Ti₂GeSi₃ (Pmm2, #25) | rev-vdW-DF2 | density of states within about 0.2 eV of the Fermi energy: 0.491 states/eV per atom
V₂PtSi₂ (P4/mbm, #127) | LDA (VWN) | density of states within about 0.2 eV of the Fermi energy: 0.828 states/eV per atom
Au₂Cu₃La₂ (C2/m, #12) | r²SCAN | electric field gradient V_zz at La: -3.60 ×10²¹ V/m² | absolute value of eQV_zz/h at the lanthanum nucleus: 17.9 MHz | highest-frequency La NQR line: 3.84 MHz
MgₓZn₁₋ₓO (x = 0.125)–CdₓZn₁₋ₓO (x = 0.1875) heterointerface, pseudomorphic on ZnO(101̄0) | HSE06 + spin-orbit coupling | band offset CBM(Cd₀.₁₈₇₅Zn₀.₈₁₂₅O) − CBM(Mg₀.₁₂₅Zn₀.₈₇₅O): -0.582 eV | calculated bandgap of Mg₀.₁₂₅Zn₀.₈₇₅O: 2.73 eV | calculated bandgap of Cd₀.₁₈₇₅Zn₀.₈₁₂₅O: 1.95 eV
Ga₃S₄ (Fd3̄m, #227) | r²SCAN | bulk modulus K: 80 GPa
BaCsAsS₄ (Pnma, #62) | r2SCAN+rVV10 | m_e*[010]: 0.45 m_0 | electron m* (∥ c): 0.72 m_0 | electron mass parallel to the a-axis: 1.1 m_0
BaAg2Sn2 (P4/nmm) | r²SCAN | ⟨V_Bader⟩(Ba): 28.0 Å³ | ⟨V_Bader⟩(Ag): 24.6 Å³ | ⟨V_Bader⟩(Sn): 28.6 Å³
Cu2ZnSiSTe3 (Cm) | optB88-vdW (remark: doubtful: the gap is so narrow that the bands may be inverted) | hole conductivity effective mass (directional harmonic mean): 0.145 m_0